Computed values

formula	symmetry	case	theory	remark	result
Ca₂PtAu	P4/mmm, no. 123	(110) surface plane, d_slab = 5.0 Å	optB88-vdW	doubtful	D(E) averaged from about 0.2 eV below to about 0.2 eV above E_F 0.391 states/eV per atom
TaW₆	R-3, no. 148	(10-10) surface plane, d_slab = 3.4 Å	HSE06	-	D(E) averaged from about 0.2 eV below to about 0.2 eV above E_F 0.717 states/eV per atom
Ag2YAsO4	P2/m	-	LDA	-	D(E) averaged from about 0.2 eV below to about 0.2 eV above E_F 0.073 states/eV per atom
HfAu₂	I4/mmm, no. 139	-	r²SCAN+rVV10	-	D(E) averaged from about 0.2 eV below to about 0.2 eV above E_F 0.479 states/eV per atom; average Fermi velocity 3.260 10⁵ m/s